DFT results

| Crystal | Symmetry | Case | Functional | Result | experiment |
|---|---|---|---|---|---|
| rhombohedral lead orthophosphate | - | - | PBE | magnetic moment per atom 0.00 μB per atom | - |
| β-brass (CuZn) | - | - | PBEsol | compression modulus 140 GPa | bulk modulus = 116.1 GPa (298 K, adiabatic, from single-crystal elastic constants, ultrasonic) |
| zinc-blende carborundum | - | -2% uniaxial strain along [110] | PBE0 | calculated minimum direct band gap 6.285 eV | unstrained SiC (3C, F-43m): smallest direct gap = 6.0 eV (298 K) |
| B2 NiAl | Pm-3m | - | PBE | Debye temperature from elastic constants 507.7 K | - |